Within DFT-r2SCAN, CuNaH2S2 (C2) is found to have a cell volume V of 232.8 Å³ and a number of formula units Z of 2.
YRh3As (I4mm) was studied in DFT-r2SCAN, where its volume of the unit cell equals 172.4 Å³ and its number of atoms in the cell equals 10.
VCu3O4 (I-42m) was studied in MACE-MPA-0+D3(BJ) (machine-learned potential), where its unit cell volume (16 atoms) equals 190.1 Å³ and its volume per atom equals 11.88 Å³.
Within DFT-r2SCAN, NiMoSi (Pnma) is found to have a volume of the unit cell (12 atoms) of 150.6 Å³.